Simulation summary

half-Heusler TiCoSb in F-43m
functional: r²SCAN
bandgap temperature coefficient dE_g/dT at room temperature: -0.35 meV/K
zero-point renormalization of the band gap: -78 meV
ΔEg at room temperature relative to the static-lattice gap: -143 meV
Eg(300 K) − Eg(0 K): -65 meV
⟨ε∞⟩: 18.40

Sb₂AsS₂ in C2/m, monoclinic
functional: r²SCAN
phonon-induced slope of Eg(T) at room temperature without thermal expansion: -0.33 meV/K
electron-phonon zero-point renormalization of the band gap (fixed lattice): -54 meV
vibrational correction to the static bandgap at room temperature without lattice expansion: -127 meV

ordered Mg₀.₂₅Hg₀.₅Cd₀.₂₅S in I4̄2m, tetragonal
functional: r²SCAN
phonon-induced slope of Eg(T) at room temperature without thermal expansion: -0.19 meV/K
electron-phonon zero-point renormalization of the band gap (fixed lattice): -86 meV
vibrational correction to the static bandgap at room temperature without lattice expansion: -113 meV

ordered Hg₀.₁₂₅Cd₀.₈₇₅Te in F4̄3m, cubic
functional: r²SCAN
bandgap temperature coefficient dE_g/dT at room temperature: -0.21 meV/K
zero-point renormalization of the band gap: -42 meV
ΔEg at room temperature relative to the static-lattice gap: -88 meV
Eg(300 K) − Eg(0 K): -46 meV
⟨ε∞⟩: 8.10

ordered Sc₀.₂₅Al₀.₇₅N in Cm, monoclinic
functional: r²SCAN
bandgap temperature coefficient dE_g/dT at room temperature: -0.75 meV/K
zero-point renormalization of the band gap: -501 meV
ΔEg at room temperature relative to the static-lattice gap: -620 meV
Eg(300 K) − Eg(0 K): -119 meV
⟨ε∞⟩: 4.80